Computed values

rhombohedral TlBiCo2Cl8 (R-3, rhombohedral) by r2SCAN+U+rVV10 → abs(m_spin) on Co (SOC) 2.55 μ_B